Calculated properties

| compound | symmetry | system | functional | result | expt. |
|---|---|---|---|---|---|
| hexagonal Ti<sub>2</sub>CP | #194 | - | PBEsol with the coupling to phonons | electronic heat capacity coefficient γ<sub>el</sub> 10.88 mJ/(mol K²) | - |
| rocksalt lead telluride | #225 | pressure: 2 GPa | DFT (PBEsol) | isotropic shear modulus μ (Hill approximation) 29.90 GPa; polycrystalline Young's modulus (Hill) 75.71 GPa; C<sub>11</sub> 151.2 GPa; C<sub>12</sub> 5.34 GPa; C<sub>44</sub> 14.81 GPa | PbTe (Fm-3m) at ambient pressure: Young's modulus 54.1 GPa (300 K, ultrasonic pulse-echo); PbTe (altaite, Fm-3m) at ambient pressure: C11 107.95 GPa (298 K), C12 7.64 GPa (298 K); PbTe (cubic, Fm-3m) at ambient pressure: shear modulus 22 GPa (polycrystal, 293 K, isotropic average from single-crystal data); PbTe (rock salt, Fm-3m) at ambient pressure: C44 13 GPa (300 K) |
| tetragonal Sc<sub>2</sub>VIr<sub>5</sub>B<sub>2</sub> | #127 | double counting: fixed, kelvin: 600 | PBEsol+DMFT at 600 K with a fixed double counting, paramagnetic | charge gap of the paramagnetic DMFT solution 0.0 eV; DMFT mass enhancement 1/Z 1.4; DMFT-calculated electronic heat capacity coefficient per f.u. 18.1 mJ/(mol K²); largest long-time local moment (z component, paramagnetic DMFT) 0.8 μB; largest equal-time local moment ⟨m_z²⟩^(1/2) from dynamical mean-field theory (DMFT) 1.92 μB | - |
| rhombohedral TiWC<sub>2</sub> | #166 | - | DFT (PBE) | shear modulus G 216 GPa; Young's modulus 527 GPa | - |
| Na4SnO4 | I-4 | - | r2SCAN+rVV10 | gravimetric capacity from sodium released in the initial oxidation step 98 mAh/g; first-step Na uptake capacity 195 mAh/g | - |
| orthorhombic BaYCuTe<sub>3</sub> | #63 | - | r2SCAN+rVV10 | mass density 6.03 g/cm3; energy above the convex hull of competing phases -34 meV/atom; cohesion energy 4.52 eV atom⁻¹ | - |
| monoclinic ordered SnS<sub>1.4</sub>Se<sub>0.6</sub> | #8 | two-dimensional structure, 1L | PBE+D3(BJ) | directional harmonic mean hole mass ⟨1/m<sub>h</sub>*⟩⁻¹ 0.404 mₑ | - |
| alpha-AgGaO2 | R-3m | - | r2SCAN+rVV10 | mass density 7.35 g/cm3; cohesion energy 4.44 eV atom⁻¹ | - |